Computed values

* tetragonal NbFeN (P4/nmm, #129): r²SCAN hull distance 70 meV per atom, cohesive energy 6.12 eV/atom, density of states at the Fermi level 0.28 per eV per atom, Sommerfeld parameter γ from the bare DOS at EF 1.95 mJ/(mol K²), theoretical density 8.09 g/cc
* monoclinic SnNi2Y4Ge4 (C2/m, #12): r²SCAN hull distance 0.0 meV per atom, cohesive energy 4.89 eV/atom, density of states at the Fermi level 0.41 per eV per atom, Sommerfeld parameter γ from the bare DOS at EF 10.8 mJ/(mol K²), theoretical density 6.68 g/cc, formation energy with SOC -0.841 eV/atom
* orthorhombic Cu2IrZr3 (Cmmm, #65): r²SCAN hull distance 67 meV per atom, cohesive energy 5.75 eV/atom, density of states at the Fermi level 0.83 per eV per atom, Sommerfeld parameter γ from the bare DOS at EF 11.76 mJ/(mol K²), theoretical density 9.38 g/cc, formation energy with SOC -0.414 eV/atom
* ZnIn2Ga2 (P4/mbm): r²SCAN hull distance 110 meV per atom, cohesive energy 2.29 eV/atom, density of states at the Fermi level 0.40 per eV per atom, Sommerfeld parameter γ from the bare DOS at EF 4.75 mJ/(mol K²), theoretical density 6.75 g/cc
* rhombohedral In2Mg15Sr2 (R-3m, #166): r²SCAN hull distance 30 meV per atom, cohesive energy 1.90 eV/atom, density of states at the Fermi level 0.32 per eV per atom, Sommerfeld parameter γ from the bare DOS at EF 14.4 mJ/(mol K²), theoretical density 2.65 g/cc
* tetragonal Ga2Ru2La (I4/mmm, #139): r²SCAN hull distance 33 meV per atom, cohesive energy 4.92 eV/atom, density of states at the Fermi level 0.68 per eV per atom, Sommerfeld parameter γ from the bare DOS at EF 8.05 mJ/(mol K²), theoretical density 8.48 g/cc
* hexagonal Zn2Rh3Ca (P6/mmm, #191): r²SCAN hull distance 84 meV per atom, cohesive energy 3.95 eV/atom, density of states at the Fermi level 0.83 per eV per atom, Sommerfeld parameter γ from the bare DOS at EF 11.70 mJ/(mol K²), theoretical density 7.91 g/cc
* orthorhombic MgSi (Cmcm, #63): r²SCAN hull distance 144 meV per atom, cohesive energy 3.20 eV/atom, density of states at the Fermi level 0.31 per eV per atom, Sommerfeld parameter γ from the bare DOS at EF 1.46 mJ/(mol K²), theoretical density 2.34 g/cc
* orthorhombic Zn5Co6Zr (Cmmm, #65): r²SCAN hull distance 147 meV per atom, cohesive energy 3.44 eV/atom, density of states at the Fermi level 0.56 per eV per atom, Sommerfeld parameter γ from the bare DOS at EF 15.7 mJ/(mol K²), theoretical density 8.43 g/cc
* cubic NiMoTiHf (F-43m, #216): r²SCAN hull distance 80 meV per atom, cohesive energy 5.56 eV/atom, density of states at the Fermi level 0.47 per eV per atom, Sommerfeld parameter γ from the bare DOS at EF 4.44 mJ/(mol K²), theoretical density 10.11 g/cc, formation energy with SOC -0.233 eV/atom
* orthorhombic ZnIrCa (Imma, #74): r²SCAN hull distance 24 meV per atom, cohesive energy 4.04 eV/atom, density of states at the Fermi level 0.62 per eV per atom, Sommerfeld parameter γ from the bare DOS at EF 4.41 mJ/(mol K²), theoretical density 9.24 g/cc, formation energy with SOC -0.476 eV/atom
* monoclinic NpPdBi2O8 (C2/m, #12): r²SCAN hull distance 141 meV per atom, cohesive energy 4.54 eV/atom, density of states at the Fermi level 0.25 per eV per atom, Sommerfeld parameter γ from the bare DOS at EF 7.1 mJ/(mol K²), theoretical density 8.27 g/cc, formation energy with SOC -1.511 eV/atom
* orthorhombic Co5Y2B4 (Fmmm, #69): r²SCAN hull distance 24 meV per atom, cohesive energy 5.60 eV/atom, density of states at the Fermi level 0.29 per eV per atom, Sommerfeld parameter γ from the bare DOS at EF 7.5 mJ/(mol K²), theoretical density 6.96 g/cc
* tetragonal CuPtFe2 (P4/mmm, #123): r²SCAN hull distance 27 meV per atom, cohesive energy 4.89 eV/atom, density of states at the Fermi level 0.53 per eV per atom, Sommerfeld parameter γ from the bare DOS at EF 5.04 mJ/(mol K²), theoretical density 11.97 g/cc, formation energy with SOC -0.161 eV/atom
* hexagonal TiHfAs2 (P6_3mc, #186): r²SCAN hull distance 0.0 meV per atom, cohesive energy 5.30 eV/atom, density of states at the Fermi level 0.39 per eV per atom, Sommerfeld parameter γ from the bare DOS at EF 3.72 mJ/(mol K²), theoretical density 8.42 g/cc, formation energy with SOC -1.107 eV/atom
* tetragonal IrCaN (P4_2/mmc, #131): r²SCAN hull distance 0.0 meV per atom, cohesive energy 5.42 eV/atom, density of states at the Fermi level 0.29 per eV per atom, Sommerfeld parameter γ from the bare DOS at EF 2.07 mJ/(mol K²), theoretical density 8.23 g/cc, formation energy with SOC -0.749 eV/atom
* orthorhombic RhMg2 (Pnma, #62): r²SCAN hull distance 27 meV per atom, cohesive energy 3.36 eV/atom, density of states at the Fermi level 0.39 per eV per atom, Sommerfeld parameter γ from the bare DOS at EF 2.73 mJ/(mol K²), theoretical density 5.10 g/cc
* tetragonal InPtMg2Sr (I4mm, #107): r²SCAN hull distance 81 meV per atom, cohesive energy 3.25 eV/atom, density of states at the Fermi level 0.52 per eV per atom, Sommerfeld parameter γ from the bare DOS at EF 6.20 mJ/(mol K²), theoretical density 5.99 g/cc, formation energy with SOC -0.577 eV/atom
* tetragonal ZnRuNiNb (I-4m2, #119): r²SCAN hull distance 42 meV per atom, cohesive energy 4.98 eV/atom, density of states at the Fermi level 0.37 per eV per atom, Sommerfeld parameter γ from the bare DOS at EF 3.44 mJ/(mol K²), theoretical density 9.58 g/cc
* Sr2Sn2As2P (C2/m): r2SCAN+rVV10 hull distance 63 meV per atom, cohesive energy 3.72 eV/atom, density of states at the Fermi level 0.20 per eV per atom, Sommerfeld parameter γ from the bare DOS at EF 3.22 mJ/(mol K²), theoretical density 4.87 g/cc, formation energy with SOC -0.793 eV/atom
* tetragonal ZnAuRu (P4/nmm, #129): r²SCAN hull distance 43 meV per atom, cohesive energy 3.84 eV/atom, density of states at the Fermi level 0.44 per eV per atom, Sommerfeld parameter γ from the bare DOS at EF 3.12 mJ/(mol K²), theoretical density 13.48 g/cc, formation energy with SOC -0.113 eV/atom
* orthorhombic RhSc3B7 (Cmcm, #63): r²SCAN hull distance 54 meV per atom, cohesive energy 6.32 eV/atom, density of states at the Fermi level 0.27 per eV per atom, Sommerfeld parameter γ from the bare DOS at EF 6.9 mJ/(mol K²), theoretical density 4.66 g/cc
* tetragonal Pd6FeMn (P4/mmm, #123): r²SCAN hull distance 0.0 meV per atom, cohesive energy 4.33 eV/atom, density of states at the Fermi level 0.65 per eV per atom, Sommerfeld parameter γ from the bare DOS at EF 12.24 mJ/(mol K²), theoretical density 10.66 g/cc
* Ba2PdAu3Al4 (P-4m2): r²SCAN hull distance 77 meV per atom, cohesive energy 3.94 eV/atom, density of states at the Fermi level 0.55 per eV per atom, Sommerfeld parameter γ from the bare DOS at EF 13.0 mJ/(mol K²), theoretical density 8.02 g/cc, formation energy with SOC -0.685 eV/atom